Computed values

formula, space group, method, largest longitudinal e [C/m²], largest longitudinal d [pC/N], largest shear d [pC/N], size of hydrostatic d [pC/N], largest longitudinal g [mV m/N], largest thickness coupling k2 [%]
trigonal Cs4Au6S5, #157, r²SCAN+rVV10 and r²SCAN, 0.09, 3.3, 6.5, 4.4, 50.6, 0.5